formula, symmetry, case, functional, remark, result
Ca3MoO6, C2/m, electrons, HSE06+SOC, -, highest power factor normalised by the relaxation time at 300 K 14 ×10¹⁰ W/(m K² s); highest power factor normalised by the relaxation time at 600 K 34 ×10¹⁰ W/(m K² s); highest power factor normalised by the relaxation time at 900 K 43 ×10¹⁰ W/(m K² s)
SrSI, C2/m, -, r2SCAN+rVV10, -, monolayer thickness excluding van der Waals radii 7.38 Å; bulk interlayer spacing 10.61 Å; shortest interatomic distance between layers 4.26 Å
Sr3PbH2, Cmcm, -, r2SCAN+rVV10, -, mean Bader atomic volume of strontium 22.6 Å3; mean Bader atomic volume of lead 69.3 Å3; mean Bader atomic volume of hydrogen 12.6 Å3
In2SnPb, I-4m2, +1% [010] uniaxial strain, r2SCAN, without LO-TO splitting, highest phonon wavenumber at q = 0 (without LO–TO splitting) 97 cm^-1
In3SeF7, P3m1, "sheet, 1 layer", rVV10, -, E_f -2.12 eV atom⁻¹
Ba2Y2Mn4O11, Cmmm, -, r2SCAN+U, -, bulk modulus B 150 GPa
BiMg2O2(PO4), Pnma, "F_O, Wyckoff 8d, x = 0.0, y = 0.5, z = 0.83", r2SCAN with HSE06 band edges, -, "zero-phonon transition energy for hole capture by the q = -1 defect 3.66 eV; Franck–Condon shift for hole capture at charge -1 1.41 eV; mean phonon energy ħω for hole capture at q = -1 39 meV; classical NMP hole-capture barrier (initial charge state -1) 0.90 eV; PL peak position for radiative hole capture by the -1 charge state 2.25 eV; PL FWHM (300 K, hole capture, initial charge -1) 0.69 eV"
C12H24Ca2CoN6O24, P-1, -, r2SCAN+U+rVV10, -, calculated VBM–CBM gap 2.44 eV